Computed values

Compound, Symmetry, Theory, N-type doping limit below the conduction-band bottom [eV], P-type doping limit above the valence-band top [eV], Lower doping limit [eV]
H2HoI, R-3m, "the study of doping limits (r²SCAN+rVV10, against HSE06's band edges)", -0.24, 0.54, -0.24